F6 Pt1 Rb2 [P3̄m1] by r2SCAN meta-GGA -> average frequency weighted by the Rb partial VDOS 82 cm⁻¹, average frequency weighted by the Pt partial VDOS 187 cm⁻¹, average frequency weighted by the F partial VDOS 306 cm⁻¹
C16H9F4IN4O [P-1] by r2SCAN+rVV10 -> shortest H–O bond length 1.03 Å, shortest C–H bond length 1.08 Å, smallest nitrogen–nitrogen separation d_min 1.25 Å, shortest C–N bond length 1.33 Å, shortest C–O bond length 1.33 Å, shortest C–F bond length 1.34 Å
Cu1 Nb1 O3 [C2/m], mobile electrons by HSE06 + SOC -> highest power factor normalised by the relaxation time at 300 K 15 ×10¹⁰ W/(m K² s), highest power factor normalised by the relaxation time at 600 K 13 ×10¹⁰ W/(m K² s), highest power factor normalised by the relaxation time at 900 K 11 ×10¹⁰ W/(m K² s)
AlB2-type TiB2 [P6/mmm], -0.75% uniaxial strain along [11-20] by HSE06 hybrid DFT -> calculated E_gap 0.0 eV; vs experimental value: unstrained TiB2 (P6/mmm): band gap = 0 eV (a metal, no gap)
Cs1 O7 P2 V1 [P2₁/c] by r2SCAN+U -> E above hull 0.0 meV/atom, crystal density 3.78 g/cm^3
FeSi2 [P4/mmm], -2.4% biaxial strain in the (001) plane, other dimensions held by DFT (PBEsol) -> lowest optical-branch frequency at the BZ center (negative for an imaginary mode) 241.4 cm⁻¹
hexagonal BeO(101̄0)/cubic MgSe(100) junction by r2SCAN+rVV10 -> work of separation W_sep 0.441 J/m^2, shortest nearest-neighbour distance across the interface 2.16 Å, potential step due to the interface dipole -0.420 eV
Al7BN8 [Cm], Sb on Al's site, site 4b at 0.34 0.24 0.17, in the growth that favours it most by r2SCAN with HSE06 band edges -> defect formation enthalpy with the Fermi energy at midgap 3.76 eV
Mg1 Mn2 S4 [P2/m] by r2SCAN meta-GGA -> separation of the two highest valence bands in the VBM spin channel 0.01 eV
CuAu-I ordered In₀.₅Ga₀.₅As [P4̄m2], S–Te defect pair (S_As–Te_As), ordered mixed crystal by HSE06 hybrid DFT -> complex binding energy for S_As (q = +1) + Te_As (q = +1) -> (S_As–Te_As) (q = +2) (positive if bound) -0.24 eV
B2 Ga1 In1 N4 [I4̄2m] by r2SCAN+D3(BJ) -> average volume per atom 9 A^3/atom
Cl8 Ga2 Hg1 Sn1 [R3̄m], 119Sn nuclear gamma resonance (NGR) spectrum by r2SCAN+rVV10 -> tin isomer shift referenced to SnO₂ or CaSnO₃ 4.34 mm/s, Sn quadrupole splitting 0.49 mm/s, principal EFG component V_zz at the Sn site -5.87 ×10²¹ V/m², asymmetry parameter of the electric field gradient at Sn 0.00
Ag1 Br6 Nb1 [R3̄] by r2SCAN+rVV10 -> valence-band separation E_v1 − E_v2 0.12 eV
β-Bi₂Ti₄O₁₁ by HSE12 -> calculated E_gap 4.0 eV; vs experimental value: Bi2Ti4O11 (monoclinic, C2/c): optical gap = 3.24 eV (powder, UV-Vis diffuse reflectance)
1T-ZrTe₂ [P3̄m1] by r2SCAN+rVV10 -> u_rms of Zr along c at 298 K 0.104 Å, u_rms,⊥c(Zr, 298 K) 0.094 Å, u_rms of Te along c at 298 K 0.092 Å, u_rms,⊥c(Te, 298 K) 0.089 Å
Nb5Pt [Cmmm] by PET-OMat-S (machine-learned potential) (remark: without LO-TO splitting) -> top zone-centre optical mode 232 cm⁻¹